DFT results

r2SCAN meta-GGA gives ramsdellite titanium dioxide an elastic constant (C11) of 116 GPa, an elastic constant (C12) of 31.3 GPa, an elastic constant (C13) of 60.5 GPa, an elastic constant (C22) of 375 GPa, an elastic constant (C23) of 44.4 GPa and an elastic constant (C33) of 113 GPa.
r2SCAN meta-GGA predicts that TiCo6Ga in P4/mmm, no. 123 has an elastic constant (C11) of 229 GPa, an elastic constant (C12) of 158 GPa, an elastic constant (C13) of 169 GPa, an elastic constant (C33) of 211 GPa, an elastic constant (C44) of 133 GPa and an elastic constant (C66) of 135 GPa.
r2SCAN meta-GGA predicts that Ca3La2Mg4 in P-3m1, no. 164 has an elastic constant (C11) of 56.9 GPa, an elastic constant (C12) of 16.6 GPa, an elastic constant (C13) of 11.7 GPa, an elastic constant (C33) of 57.2 GPa, an elastic constant (C44) of 13.5 GPa and an elastic constant (C14) of -9.7 GPa.
r2SCAN+rVV10 and r2SCAN predicts that Sr2BiGaS5 in Cmc2_1, no. 36 has an elastic constant (C11) of 109 GPa, an elastic constant (C12) of 32.4 GPa, an elastic constant (C13) of 35.2 GPa, an elastic constant (C22) of 71.3 GPa, an elastic constant (C23) of 41.2 GPa and an elastic constant (C33) of 69.7 GPa.
r2SCAN meta-GGA predicts that Pt3Ge4 in R-3m, no. 166 has an elastic constant (C11) of 187 GPa, an elastic constant (C12) of 136 GPa, an elastic constant (C13) of 97.2 GPa, an elastic constant (C33) of 291 GPa, an elastic constant (C44) of 16.2 GPa and an elastic constant (C14) of -4.5 GPa.
r2SCAN meta-GGA gives Ti2IrGa in Cmmm an elastic constant (C44) of 99.8 GPa, an elastic constant (C55) of 61.2 GPa and an elastic constant (C66) of 106 GPa.
r2SCAN meta-GGA predicts that Sr3CrN4 in Pmn21 (remark: elastically unstable) has an elastic constant (C44) of 37.5 GPa, an elastic constant (C55) of 38.6 GPa and an elastic constant (C66) of -37.2 GPa.
r2SCAN meta-GGA gives Ni6GaAl5 in Cmmm, no. 65 an elastic constant (C44) of 129 GPa, an elastic constant (C55) of 130 GPa and an elastic constant (C66) of 36.3 GPa.
r2SCAN meta-GGA predicts that LaPd5Ge2 in Immm, no. 71 has an elastic constant (C11) of 172 GPa, an elastic constant (C12) of 100 GPa, an elastic constant (C13) of 108 GPa, an elastic constant (C22) of 249 GPa, an elastic constant (C23) of 102 GPa and an elastic constant (C33) of 193 GPa.
r2SCAN+U gives MnCr2VO6 in P1, no. 1 an elastic constant (C11) of 342 GPa, an elastic constant (C12) of 155 GPa, an elastic constant (C13) of 147 GPa, an elastic constant (C22) of 314 GPa, an elastic constant (C23) of 144 GPa and an elastic constant (C33) of 305 GPa.
r2SCAN meta-GGA predicts that Zr5Ge3P in P6_3/mcm, no. 193 has an elastic constant (C11) of 278 GPa, an elastic constant (C12) of 75.5 GPa, an elastic constant (C13) of 77.6 GPa, an elastic constant (C33) of 192 GPa and an elastic constant (C44) of 87.1 GPa.
r2SCAN meta-GGA gives ScNi4Si2 in P4_2/mnm, no. 136 an elastic constant (C11) of 227 GPa, an elastic constant (C12) of 135 GPa, an elastic constant (C13) of 162 GPa, an elastic constant (C33) of 262 GPa, an elastic constant (C44) of 101 GPa and an elastic constant (C66) of 101 GPa.
r2SCAN+rVV10 predicts that Sn7F16 in C2/c, no. 15 has an elastic constant (C44) of 16.7 GPa, an elastic constant (C55) of 22.4 GPa, an elastic constant (C66) of 6.4 GPa, an elastic constant (C15) of -2.9 GPa, an elastic constant (C25) of 4.1 GPa and an elastic constant (C35) of 2.7 GPa.
r2SCAN meta-GGA predicts that SrTaF7 in P2_1/m, no. 11 has an elastic constant (C11) of 86.4 GPa, an elastic constant (C12) of 39.7 GPa, an elastic constant (C13) of 34.2 GPa, an elastic constant (C22) of 107 GPa, an elastic constant (C23) of 44.2 GPa and an elastic constant (C33) of 106 GPa.
r2SCAN meta-GGA predicts that CeAu2In in Fm-3m, no. 225 has an elastic constant (C11) of 112 GPa, an elastic constant (C12) of 72.1 GPa and an elastic constant (C44) of 15.5 GPa.
r2SCAN+rVV10 predicts that C12H7Br3O in P-1, no. 2 has an elastic constant (C11) of 13.6 GPa, an elastic constant (C12) of 11.0 GPa, an elastic constant (C13) of 8.5 GPa, an elastic constant (C22) of 13.3 GPa, an elastic constant (C23) of 7.1 GPa and an elastic constant (C33) of 17.5 GPa.
r2SCAN meta-GGA gives BaSnNb2O8 in C2/m, no. 12 an elastic constant (C11) of 51.8 GPa, an elastic constant (C12) of 33.6 GPa, an elastic constant (C13) of 22.0 GPa, an elastic constant (C22) of 140 GPa, an elastic constant (C23) of 49.6 GPa and an elastic constant (C33) of 91.3 GPa.
r2SCAN meta-GGA gives Sc8Fe2Au in C2/m, no. 12 (remark: elastically unstable) an elastic constant (C11) of 114 GPa, an elastic constant (C12) of 46.0 GPa, an elastic constant (C13) of 41.1 GPa, an elastic constant (C22) of 114 GPa, an elastic constant (C23) of 46.1 GPa and an elastic constant (C33) of 98.9 GPa.
r2SCAN+rVV10 gives CuSbAs2 in I-42d an elastic constant (C11) of 96.7 GPa, an elastic constant (C12) of 58.5 GPa, an elastic constant (C13) of 54.7 GPa, an elastic constant (C33) of 99.4 GPa, an elastic constant (C44) of 40.0 GPa and an elastic constant (C66) of 43.9 GPa.
r2SCAN meta-GGA predicts that KHg2-type SrAl2 has an elastic constant (C44) of 38.1 GPa, an elastic constant (C55) of 49.9 GPa and an elastic constant (C66) of 38.4 GPa.
r2SCAN meta-GGA predicts that La2MgIn2 in C2/m, no. 12 has an elastic constant (C11) of 65.5 GPa, an elastic constant (C12) of 40.7 GPa, an elastic constant (C13) of 28.3 GPa, an elastic constant (C22) of 87.7 GPa, an elastic constant (C23) of 29.4 GPa and an elastic constant (C33) of 89.4 GPa.
r2SCAN meta-GGA predicts that Ba2Sr2Ca3 in P-1, no. 2 has an elastic constant (C44) of 9.9 GPa, an elastic constant (C55) of 5.2 GPa, an elastic constant (C66) of 7.7 GPa, an elastic constant (C14) of 0.1 GPa, an elastic constant (C15) of -0.2 GPa and an elastic constant (C16) of -0.8 GPa.
r2SCAN meta-GGA predicts that Ti3TaNi2 in P4/mmm has an elastic constant (C11) of 233 GPa, an elastic constant (C12) of 104 GPa, an elastic constant (C13) of 154 GPa, an elastic constant (C33) of 172 GPa, an elastic constant (C44) of 71.1 GPa and an elastic constant (C66) of 30.0 GPa.
r2SCAN meta-GGA gives Rh6Ga5Al in Immm, no. 71 an elastic constant (C44) of 90.4 GPa, an elastic constant (C55) of 53.2 GPa and an elastic constant (C66) of 91.8 GPa.